DFT results

| formula | space group | method | remark | result |
|---|---|---|---|---|
| Ni<sub>2</sub>Au | Fd-3m | PET-OMat-S (machine-learned potential) | - | conventional cell volume (24 atoms) 312.1 Å³; volume per atom 13.00 Å³ |
| MgScAlO<sub>4</sub> | R3m | HSE06 hybrid DFT | - | unit cell volume (hexagonal axes, Z = 3) 225.1 Å³; volume per atom 10.72 Å³ |
| K2MgSiS4 | I-4 | r2SCAN+rVV10 | - | cell volume V (16 atoms) 400.6 Å³; volume per atom 25.04 Å³ |
| LaCu2Si2 | I4/mmm | DFT (PBEsol) | - | volume of the unit cell (10 atoms) 165.7 Å³ |
| Ga<sub>3</sub>AlP<sub>3</sub>Sb | R3m | HSE06 hybrid DFT | - | unit cell volume (hexagonal axes, 24 atoms) 537.5 Å³ |
| HfZrN | R3m | DFT (PBE) | - | volume of the conventional unit cell (hexagonal axes, 9 atoms) 144.4 Å³ |
| Co<sub>3</sub>Ni<sub>2</sub>Ru | P-3m1 | rev-vdW-DF2 | - | unit-cell volume (6 atoms) 67.64 Å³ |
| anti-bixbyite trimagnesium dinitride | - | HSE06+D3 | - | unit cell volume 938.4 Å³; number of atoms in the cell 80; volume per atom 11.73 Å³ |
| Sr<sub>2</sub>PtAg | R3m | PET-MAD-S 1.6 (machine-learned potential) | - | unit cell volume (hexagonal axes) 421.8 Å³; number of atoms in the cell 12; volume per atom 35.15 Å³ |
| Hf2Se | P4/nmm | r2SCAN+rVV10 | - | conventional cell volume (Z = 2) 123.1 Å³; volume per atom 20.51 Å³ |
| Ga<sub>5</sub>PAsSb<sub>3</sub> | R3m | r2SCAN meta-GGA | - | unit cell volume (hexagonal axes, 30 atoms) 776.1 Å³; volume per atom 25.87 Å³ |
| LaPd<sub>3</sub>B | Pm-3m | DFT (PBEsol) | doubtful | unit-cell volume 82.16 Å³; number of formula units Z 1 |
| CsYO<sub>2</sub> | P6<sub>3</sub>/mmc | r2SCAN+rVV10 | - | conventional cell volume (Z = 2) 145.7 Å³; volume per atom 18.21 Å³ |
| In3Al3P5N | P3m1 | r2SCAN meta-GGA | - | unit cell volume (12 atoms) 254.7 Å³ |
| Mg<sub>2</sub>PbHg<sub>9</sub>S<sub>6</sub>Te<sub>6</sub> | Cm | DFT (PBEsol) | - | unit cell volume (Z = 2) 1439 Å³ |
| Zr<sub>3</sub>TiIn<sub>2</sub>C<sub>2</sub> | P3m1 | r2SCAN+SOC | - | volume of the conventional unit cell (8 atoms) 140.6 Å³ |